amorphous Ta58Nb42 oxide / r²SCAN with HSE06's shift (remark: a learned potential made the glass) / computed Tauc gap: 4.366 eV / RI at 633 nm: 2.087